DFT results

| Crystal | Space group | Case | Functional | Remark | Result | expt. |
|---|---|---|---|---|---|---|
| Cu3Y2As4 | P4/nmm | - | r²SCAN+rVV10 | - | formation energy -0.84 eV per atom | - |
| InPd6Ba2As | R-3m | - | DFT (r2SCAN) | - | nearest neighbours (Pd–As) 2.43 Å; nearest neighbours (Pd–In) 2.65 Å; nearest neighbours (Ba–Pd) 3.31 Å | - |
| ferroelectric orthorhombic zirconia | - | Ni interstitial (Ni(i)) | r²SCAN with HSE06 band edges | further charges may be stable | transition level above valence band (+1/0) 3.80 eV; transition level below conduction band (+1/0) 1.70 eV; transition level above valence band (0/-2) 4.60 eV; transition level below conduction band (0/-2) 0.90 eV | - |
| Al4V2Nb | I4/mmm | - | DFT (r2SCAN) | - | electrons per atom (filled shells, Nb 4d) 4.5; band centre from the Fermi level (filled shells, Nb 4d) -1.74 eV; electrons per atom (filled shells, V 3d) 4.0; band centre from the Fermi level (filled shells, V 3d) -1.73 eV; electrons per atom (filled shells, Al 3p) 2.3; band centre from the Fermi level (filled shells, Al 3p) -3.30 eV | - |
| In3Hg3As2PSe3 | Cm | - | AM05 | - | volume 28.6 Å³ per atom | - |
| CsIrTeO6 | Imma | - | DFT (r2SCAN) | - | distance to the next valence band of its spin 0.07 eV | - |
| PdNi8Y3 | R3m | - | DFT (r2SCAN) | - | volume 14.3 Å³ per atom | - |
| CuKCl2 | R-3m | - | DFT (PBEsol) | - | static dielectric constant 3.5 | - |
| C15H11BrF3NO2S | P21 | - | r²SCAN+rVV10 | - | formation energy -0.25 eV per atom | - |
| Bi2SrO6 | P-31m | - | DFT (r2SCAN) | - | calculated band gap 1.77 eV | optical gap 2.0 eV (diffuse reflectance) |
| AgZn2AlSe4 | I-42m | - | hybrid DFT (HSE06) | - | electronic permittivity 5.98; refractive index 2.45; birefringence 0.019; reflectance below the gap 0.176; electronic polarisability 28.2 Å³ per formula unit | - |
| TaCuK2Se4 | Fddd | - | r²SCAN+rVV10 | - | rms displacement at 298 K (K, a) 0.171 Å; rms displacement at 298 K (K, b) 0.173 Å; rms displacement at 298 K (K, c) 0.175 Å; rms displacement at 298 K (Cu, a) 0.110 Å; rms displacement at 298 K (Cu, b) 0.161 Å; rms displacement at 298 K (Cu, c) 0.172 Å | - |
| film of zinc orthostannate (100) [spinel (110)] on HoNiSb(110) | - | - | r²SCAN+rVV10 | - | work of separation 2.11 J/m²; shortest distance across 2.05 Å | - |
| tin monosulfide | P4/nmm | - | r²SCAN+rVV10 | - | energy above hull 62 meV/atom; cohesive energy 3.73 eV/atom; density 4.90 g/cm³; formation energy with spin-orbit coupling -0.449 eV/atom | SnS (Pnma): cohesive energy 682 kJ/mol (heats of formation), density 5.27 g/cm³, formation enthalpy -0.518 eV/atom (298 K) |
| iodyl fluoride | Cc | (010)-plane biaxial strain: +3%, cell clamped out of plane | PBEsol+D3(BJ) | doubtful: this method may have relaxed the cell to another structure than the given one | lowest optical phonon at the zone centre (negative if imaginary) 69.19 cm⁻¹ | - |
| Ga7BN8 | Cm | Mg-on-Ga substitution (MgGa), 4b (0.34 0.24 0.17), allowed μi giving the lowest defect E_form | r²SCAN with HSE06 band edges | - | formation energy with Fermi level at valence band top (charge -1) 2.25 eV | - |